Calculated properties

| compound | space group | system | functional | result |
|---|---|---|---|---|
| Ti7As2S2 | Imm2, orthorhombic | - | r2SCAN | reflectance (450 nm) 52 %; reflectance (550 nm) 54 %; reflectance (633 nm) 55 %; reflectance (650 nm) 55 % |
| BaCoN3 | C2/m | at 300 K | r2SCAN | isochoric heat capacity 1.68 MJ/(m³ K) |